Simulation summary

- HgAl2Te4 (I-4): PBEsol unit cell volume 443.5 Å³, number of formula units Z 2
- epsilon-FeSi (P213): r2SCANh unit cell volume (8 atoms) 88.96 Å³
- Hf3O (R-3c): r2SCAN+SOC unit cell volume (hexagonal axes, 24 atoms) 410.4 Å³, volume per atom 17.10 Å³
- Sr2FeN2 (P-1): r²SCAN unit cell volume 462.5 Å³, number of formula units Z 5, volume per atom 18.50 Å³
- Cs2SICl3Br2 (Fmm2): LDA unit cell volume 1087 Å³, number of atoms in the cell 36
- Hf2Ga2N (P63/mmc): r²SCAN unit cell volume 165.5 Å³, number of formula units Z 2
- KAuCl2 (R-3m): PET-OMat-S (machine-learned potential) unit cell volume (hexagonal axes, Z = 3) 481.0 Å³
- CoNiGeSi (P21/m): PBEsol unit cell volume (Z = 2) 98.33 Å³
- ZrTiS4 (P-4m2): r²SCAN unit cell volume 117.5 Å³, number of formula units Z 1
- ReS2Br8 (C2/m): r2SCAN+rVV10 unit cell volume 625.7 Å³, number of formula units Z 2
- Fe3Ir13 (Amm2): r²SCAN unit cell volume (32 atoms) 445.7 Å³
- Ba3Ca2Au2 (C2/m): r²SCAN unit cell volume (14 atoms) 563.2 Å³
- CsCl-type LaHg (Pm-3m): r²SCAN unit cell volume (2 atoms) 59.30 Å³
- K3BaTa4O12 (Im-3m): r²SCAN unit cell volume (40 atoms) 518.8 Å³
- BaAg3Ga (I4mm): PET-OMAD-S (machine-learned potential) unit cell volume (Z = 2) 231.2 Å³
- WCoCu4 (F-43m): PBEsol unit cell volume (24 atoms) 282.8 Å³, volume per atom 11.78 Å³
- NaGeB3 (Amm2): r2SCAN+rVV10 unit cell volume 247.6 Å³, number of formula units Z 4
- SmBiW2O9 (Pnma): RPBE unit cell volume (52 atoms) 790.9 Å³
- LaHfNO2 (I212121): r²SCAN unit cell volume (20 atoms) 278.2 Å³
- Na2GaAlO4 (P-3m1): SevenNet-l3i5 (machine-learned potential) unit cell volume 96.55 Å³, number of formula units Z 1
- Lu2Sc2Hf3O12 (P-1): PBE unit cell volume 236.5 Å³, number of formula units Z 1, volume per atom 12.45 Å³
- LiAgIn2S4 (I-4): HSE06 unit cell volume 381.4 Å³, number of atoms in the cell 16
- Sr7CaRh8Te8O48 (C2): r²SCAN unit cell volume 2009 Å³, number of formula units Z 2, volume per atom 13.95 Å³
- TaGa2 (Cmmm): optB86b-vdW unit cell volume (Z = 4) 193.2 Å³, volume per atom 16.10 Å³
- Th2Rh3IrSi4 (P-4m2): r²SCAN unit cell volume (Z = 1) 172.1 Å³
- Pb3Ge3STe5 (Pmmm): r²SCAN unit cell volume (12 atoms) 360.7 Å³, volume per atom 30.06 Å³
- Pb3Zn3Te4Se2 (P1): rVV10 unit cell volume 404.5 Å³, number of formula units Z 1, volume per atom 33.71 Å³
- CrCoPt2 (P4/mmm): r²SCAN (remark: doubtful: the cell isn't fully relaxed) unit cell volume 55.57 Å³, number of formula units Z 1
- Sr2FeH6 (Fm-3m): PBEsol unit cell volume 396.3 Å³, number of formula units Z 4
- Ba2AgO2Br (R-3m): PBEsol+U unit cell volume (hexagonal axes, 18 atoms) 468.5 Å³
- Bi2O2ClBr (P4mm): rev-vdW-DF2 unit cell volume 119.8 Å³, number of formula units Z 1, volume per atom 19.96 Å³
- LaGa2 (Fd-3m): PBEsol unit cell volume 502.4 Å³, number of atoms in the cell 24